r2SCAN meta-GGA run on tetragonal CrMoB2 in I-4m2 finished: modulus of elasticity in shear = 219 GPa, Young modulus = 518 GPa, lateral contraction ratio ν = 0.19, density = 7.45 g cm⁻³, bulk modulus = 274 GPa, universal anisotropy index A^U = 0.08
r2SCAN meta-GGA run on rhombohedral Fe3V2Ge2 in R3m finished: modulus of elasticity in shear = 121 GPa, Young modulus = 309 GPa, lateral contraction ratio ν = 0.27, density = 7.99 g cm⁻³, bulk modulus = 227 GPa, universal anisotropy index A^U = 0.02
r2SCAN meta-GGA run on monoclinic ZnAgNiLa2 in P21/m finished: modulus of elasticity in shear = 12.5 GPa, Young modulus = 34.7 GPa, lateral contraction ratio ν = 0.39, density = 7.19 g cm⁻³, bulk modulus = 52.3 GPa, universal anisotropy index A^U = 1.2
r2SCAN meta-GGA run on tetragonal ZnCo5Mn4 in P4/mmm finished: modulus of elasticity in shear = 105 GPa, Young modulus = 265 GPa, lateral contraction ratio ν = 0.26, density = 8.37 g cm⁻³, bulk modulus = 188 GPa, universal anisotropy index A^U = 0.64
r2SCAN meta-GGA run on hexagonal ordered Ti2Sn0.5Si0.5N in P-6m2 finished: modulus of elasticity in shear = 93.5 GPa, Young modulus = 237 GPa, lateral contraction ratio ν = 0.27, density = 5.73 g cm⁻³, bulk modulus = 170 GPa, universal anisotropy index A^U = 0.29
r2SCAN meta-GGA run on monoclinic NaTmS2O8 in P21/m finished: modulus of elasticity in shear = 24.2 GPa, Young modulus = 61.1 GPa, lateral contraction ratio ν = 0.26, density = 4.28 g cm⁻³, bulk modulus = 35.8 GPa, universal anisotropy index A^U = 3.4
r2SCAN+rVV10 run on CaAsSe3 in P1 finished: modulus of elasticity in shear = 12.2 GPa, Young modulus = 31.6 GPa, lateral contraction ratio ν = 0.29, density = 4.44 g cm⁻³, bulk modulus = 23.3 GPa, universal anisotropy index A^U = 2.5
r2SCAN meta-GGA run on rhombohedral InZn2SbO6 in R3 finished: modulus of elasticity in shear = 73.7 GPa, Young modulus = 195 GPa, lateral contraction ratio ν = 0.32, density = 6.79 g cm⁻³, bulk modulus = 182 GPa, universal anisotropy index A^U = 0.14
r2SCAN meta-GGA run on trigonal GaKPH in P3m1 finished: modulus of elasticity in shear = 27.8 GPa, Young modulus = 67.8 GPa, lateral contraction ratio ν = 0.22, density = 2.94 g cm⁻³, bulk modulus = 36.2 GPa, universal anisotropy index A^U = 1.8
DFT (PBEsol) run on cubic Rh6La2B in Fm-3m finished: modulus of elasticity in shear = 67 GPa, Young modulus = 178 GPa
r2SCAN meta-GGA run on La2H5 in I41/amd finished: modulus of elasticity in shear = 42.0 GPa, Young modulus = 106 GPa, lateral contraction ratio ν = 0.26, density = 5.30 g cm⁻³, bulk modulus = 72.7 GPa, universal anisotropy index A^U = 1.8
r2SCAN meta-GGA run on hexagonal In3CuPd2La3 in P-62m finished: modulus of elasticity in shear = 22.1 GPa, Young modulus = 60.1 GPa, lateral contraction ratio ν = 0.36, density = 8.02 g cm⁻³, bulk modulus = 69.7 GPa, universal anisotropy index A^U = 6.2